When Sb_i in SbScSe3 (No. 11) (under the most favorable growth conditions for the defect) is calculated with r2SCAN+rVV10 with HSE06 band edges (remark: further charges may be stable), the E_f(q = +3, E_F = E_VBM) is 1.16 eV, the E_f(q = +1, E_F = E_VBM) is 1.52 eV, the E_f(q = 0, E_F = E_VBM) is 2.16 eV and the E_f(q = -1, E_F = E_VBM) is 2.78 eV.

When Cu_Zn in CuInS5Zn3 (No. 1) (at (0.99, 0.4, 0.79) on Wyckoff site 1a, growth optimized to form this defect) is calculated with r2SCAN with HSE06 band edges (remark: further charges may be stable), the E_f(q = 0, E_F = E_VBM) is 0.45 eV, the E_f(q = -1, E_F = E_VBM) is 1.04 eV and the E_f(q = -2, E_F = E_VBM) is 4.00 eV.

We ran r2SCAN with HSE06 band edges on interstitial Cr in AgBiCr2O8 (I-4) (in equilibrium with the phases into which the crystal would decompose) (remark: further charges may be stable; By its imaginary polar vibration the perfect crystal would distort at 0 K, and these numbers are for the undistorted form) and found that its E_f(q = 0, E_F = E_VBM) is 2.48 eV.

We ran r2SCAN+rVV10 with HSE06 band edges on K_Ba in BaPdS2 (No. 63) (under the most favorable growth conditions for the defect) and found that its E_f(q = 0, E_F = E_VBM) is 0.93 eV and its E_f(q = -1, E_F = E_VBM) is 0.97 eV.